Q: What does PBEsol+DMFT give for Ti4NbMoNi2 (P4/mmm)?
A: The largest lasting moment of a d shell in the paramagnet is 0.143 μB, the largest instantaneous moment of a d shell is 1.761 μB and the mass enhancement of the quasiparticles is 1.198.

Q: What does PBEsol+DMFT give for Cs2Co4Se3S (Amm2)?
A: The largest lasting moment of a d shell in the paramagnet is 0.588 μB, the largest instantaneous moment of a d shell is 1.558 μB and the mass enhancement of the quasiparticles is 1.797.